Computed values

According to r²SCAN+rVV10 with HSE06 band edges, Ti on Si's site in SiS2 in P21/c (in the growth that favours it most) has a formation energy with Fermi level at valence band top (charge +2) of 1.49 eV, a formation energy with Fermi level at valence band top (charge +1) of 0.85 eV, a formation energy with Fermi level at valence band top (charge 0) of 0.96 eV, a formation energy with Fermi level at valence band top (charge -1) of 3.98 eV and a formation energy with Fermi level at valence band top (charge -2) of 8.46 eV.

At the r²SCAN level, Sr3CoN3 in P6_3/m shows a mean spins with what they induce (Co) of 3.84 μB.

According to r²SCAN, MoZn13 in C2/m has a field gradient Vzz (Mo) of -5.71 ×10²¹ V/m², a field gradient's asymmetry (Mo) of 0.56, a quadrupole coupling size (Mo) of 3.04 MHz and a highest NQR line (Mo) of 0.864 MHz.

At the r²SCAN level, Pd3CuH2 in Cmmm shows a density of 10.25 g/cm³, an energy above competing phases of 52 meV/atom, a cohesive energy of 3.54 eV/atom and a states at Fermi level of 0.28 per eV per atom.

According to PBE0, an indium vacancy defect complexed with a substitutional molybdenum impurity at the indium site in bixbyite In2O3 (remark: the host may rearrange around Mo_In–v_In(+3)) has a binding energy (positive if they attract) (Mo_In(+3) + v_In(0) → Mo_In–v_In(+3)) of 1.22 eV.

According to r²SCAN, SrMg2As2O8 in R-3 has a volume of 12.1 Å³/atom.

According to r²SCAN+D3(BJ), BrCl in Cmcm (-1% (100) biaxial strain) (remark: doubtful: it relaxed to a cell whose proportions differ from the given one's by over 8%) has a lowest optical phonon at the zone centre (negative if imaginary) of 33.99 cm⁻¹.

At the r²SCAN level, Ni2Cu5Sn4Sb4 in P-3m1 shows a calculated band gap of 0.00 eV.

According to r²SCAN shifted to the HSE06 gap, SrNbSi2O7 in C2 has a refractive index at 589 nm (at 46° from c) of 1.86, a refractive index at 589 nm (along b) of 1.88 and a refractive index at 589 nm (at 37° from a) of 1.93.

According to r²SCAN, PrNi2Sn2 in I4/mmm has a volume of 20.4 Å³/atom.

At the r²SCAN shifted to the HSE06 gap level, BaCa2WN4 in Pbca shows an onset of direct absorption at 1 per μm of 3.68 eV, a calculated onset above band gap of 0.03 eV, an onset of direct absorption at 10 per μm of 3.81 eV, a direct absorption at 589 nm of 0.00 per μm and an efficiency of an ideal solar cell 0.5 μm thick by direct absorption of 0.6 %.

According to GGA-PBEsol, ScHfB4 in Immm has a volume of 9.8 Å³/atom.